{"formula": "cubic GeTe", "sg": "Fm-3m", "xc": "DFT-PBE", "volume of the unit cell [Å³]": 222.4, "number of atoms in the cell": 8}
{"formula": "CsAlSi", "sg": "P4/nmm", "xc": "DFT (r2SCAN)", "conventional cell volume (6 atoms) [Å³]": 175.1}
{"formula": "RbCa2O6At", "sg": "R-3", "xc": "DFT-PBEsol", "unit-cell volume (hexagonal axes) [Å³]": 499.3, "number of atoms in the cell": 30, "volume per atom [Å³]": 16.64}
{"formula": "MgCa2S3", "sg": "Immm", "xc": "optB88-vdW", "volume of the conventional unit cell [Å³]": 253.6, "number of atoms in the cell": 12}
{"formula": "AlFeTh", "sg": "P-62m", "xc": "DFT (r2SCAN)", "cell volume V [Å³]": 179.7, "number of formula units Z": 3}
{"formula": "GaNbTiC", "sg": "P-6m2", "xc": "rMS-RPBEl", "cell volume [Å³]": 112.2, "number of atoms in the cell": 8, "volume per atom [Å³]": 14.02}
{"formula": "RuPdYO5", "sg": "C2/m", "xc": "DFT (r2SCAN)", "volume of the conventional unit cell [Å³]": 907.5, "number of formula units Z": 8, "volume per atom [Å³]": 14.18}
{"formula": "SnIBr2", "sg": "C2/m", "xc": "rev-vdW-DF2", "unit-cell volume (16 atoms) [Å³]": 678.0}
{"formula": "Sr2SnTiO6", "sg": "Pmm2", "xc": "LAK", "unit-cell volume (10 atoms) [Å³]": 130.0}
{"formula": "Cd5SeTe4", "sg": "I4/mmm", "xc": "DFT (LDA)", "unit cell volume (20 atoms) [Å³]": 514.7}
{"formula": "PbAu2Mg3", "sg": "P4/mmm", "xc": "DFT (r2SCAN)", "cell volume (6 atoms) [Å³]": 121.3}
{"formula": "NbTa2CN2", "sg": "Amm2", "xc": "DFT (r2SCAN)", "unit cell volume (Z = 2) [Å³]": 139.5}
{"formula": "SnMnTlKI6", "sg": "R3", "xc": "hybrid DFT (HSE06)", "unit cell volume (hexagonal axes) [Å³]": 1251, "number of formula units Z": 3}
{"formula": "Zr5Sb", "sg": "Cmmm", "xc": "DFT-PBEsol", "cell volume [Å³]": 261.5, "number of atoms in the cell": 12}
{"formula": "GaInMgTe4", "sg": "I-4", "xc": "HSEsol", "volume of the conventional unit cell [Å³]": 457.4, "number of formula units Z": 2}
{"formula": "CuRu4", "sg": "I4/m", "xc": "DFT (r2SCAN)", "volume of the unit cell (10 atoms) [Å³]": 132.9}
{"formula": "Ti5NbZn6", "sg": "Immm", "xc": "DFT (r2SCAN)", "unit-cell volume [Å³]": 369.4, "number of formula units Z": 2}
{"formula": "Cd3SSeTe", "sg": "P3m1", "xc": "PET-OMAD-S (machine-learned potential)", "volume of the unit cell [Å³]": 173.2, "number of formula units Z": 1, "volume per atom [Å³]": 28.87}
{"formula": "In2GaSb3", "sg": "Cc", "xc": "SevenNet-l3i5+D3(BJ) (machine-learned potential)", "unit-cell volume (24 atoms) [Å³]": 783.7, "volume per atom [Å³]": 32.66}
{"formula": "BaAuTe2", "sg": "I-42d", "xc": "r²SCAN+rVV10", "volume of the conventional unit cell [Å³]": 522.1, "number of formula units Z": 4}
{"formula": "SnMg2Te3", "sg": "Immm", "xc": "DFT (r2SCAN)", "unit cell volume (Z = 2) [Å³]": 342.7}
{"formula": "fcc Ir", "sg": "Fm-3m", "xc": "DFT (r2SCAN)", "volume of the conventional unit cell [Å³]": 56.80, "number of atoms in the cell": 4, "volume per atom [Å³]": 14.20}
{"formula": "Co2La2MgLiSi4", "sg": "C222", "xc": "PET-OMat-S (machine-learned potential)", "cell volume (20 atoms) [Å³]": 354.7}
{"formula": "Y2LiNCl2", "sg": "P-3m1", "xc": "r²SCAN+D4", "unit-cell volume (Z = 1) [Å³]": 104.8, "volume per atom [Å³]": 17.47}
{"formula": "AlGaO3", "sg": "R-3c", "xc": "DFT-PBE", "cell volume V (hexagonal axes) [Å³]": 285.7, "number of formula units Z": 6}
{"formula": "PdCr2B2", "sg": "Immm", "xc": "DFT (r2SCAN)", "remark": "not the ground state; doubtful", "cell volume V [Å³]": 98.85, "number of formula units Z": 2, "volume per atom [Å³]": 9.885}
{"formula": "GaTlSe2", "sg": "I4/mcm", "xc": "DFT-PBE", "unit-cell volume [Å³]": 442.1, "number of atoms in the cell": 16}
{"formula": "Hf2As", "sg": "P-62m", "xc": "PET-OMAD-S (machine-learned potential)", "conventional cell volume [Å³]": 168.7, "number of atoms in the cell": 9, "volume per atom [Å³]": 18.75}
{"formula": "Al2GaP2As", "sg": "I4mm", "xc": "GFN1-xTB (tight binding)", "volume of the conventional unit cell (Z = 2) [Å³]": 209.3}
{"formula": "Pb8ScZr7", "sg": "Cm", "xc": "DFT-PBEsol", "conventional cell volume (32 atoms) [Å³]": 765.4, "volume per atom [Å³]": 23.92}
{"formula": "CdMg2I6", "sg": "C2/m", "xc": "rVV10", "unit cell volume [Å³]": 638.8, "number of formula units Z": 2}
{"formula": "Hf2Nb3Cu2", "sg": "Cmmm", "xc": "DFT (r2SCAN)", "conventional cell volume (14 atoms) [Å³]": 242.2, "volume per atom [Å³]": 17.30}